{"compound": "Ta2WGa2", "space_group": "P4/mbm", "method": "r²SCAN", "CIELAB lightness L*": 75, "CIELAB a*": 0.00, "b* (CIELAB color)": 1, "chroma (C*ab)": 1}
{"compound": "IrZn3", "space_group": "Pmmn", "method": "r²SCAN", "CIELAB lightness L*": 80, "CIELAB a*": 0.00, "b* (CIELAB color)": 5, "chroma (C*ab)": 5}
{"compound": "Ti5ON4", "space_group": "Immm", "method": "r²SCAN", "CIELAB lightness L*": 89, "CIELAB a*": -1, "b* (CIELAB color)": 17, "chroma (C*ab)": 17}
{"compound": "Eu5In2Sb6", "space_group": "Pbam", "method": "r2SCAN+rVV10", "CIELAB lightness L*": 69, "CIELAB a*": -1, "b* (CIELAB color)": -5, "chroma (C*ab)": 5}
{"compound": "Y3Ru3Ga8", "space_group": "Immm", "method": "r²SCAN", "CIELAB lightness L*": 75, "CIELAB a*": 4, "b* (CIELAB color)": 1, "chroma (C*ab)": 4}
{"compound": "Gd2Be2GeSi", "space_group": "P-6m2", "method": "r²SCAN", "CIELAB lightness L*": 74, "CIELAB a*": -1, "b* (CIELAB color)": 5, "chroma (C*ab)": 5}
{"compound": "Ba2Au4ZnSn3", "space_group": "P-4m2", "method": "r²SCAN", "CIELAB lightness L*": 81, "CIELAB a*": -3, "b* (CIELAB color)": 6, "chroma (C*ab)": 7}
{"compound": "Y6Si2SeS3", "space_group": "C2/m", "method": "r²SCAN", "CIELAB lightness L*": 63, "CIELAB a*": 3, "b* (CIELAB color)": 1, "chroma (C*ab)": 3}
{"compound": "Au5Sn6", "space_group": "C2/m", "method": "r²SCAN", "CIELAB lightness L*": 90, "CIELAB a*": 0.00, "b* (CIELAB color)": 1, "chroma (C*ab)": 1}
{"compound": "Y4RuGe8", "space_group": "Pmm2", "method": "r²SCAN", "CIELAB lightness L*": 73, "CIELAB a*": 2, "b* (CIELAB color)": 1, "chroma (C*ab)": 2}
{"compound": "Ru2FeSn", "space_group": "Fm-3m", "method": "r²SCAN", "CIELAB lightness L*": 81, "CIELAB a*": -3, "b* (CIELAB color)": 1, "chroma (C*ab)": 3}
{"compound": "MgZrIr2", "space_group": "Fm-3m", "method": "r²SCAN", "CIELAB lightness L*": 72, "CIELAB a*": 13, "b* (CIELAB color)": -1, "chroma (C*ab)": 13}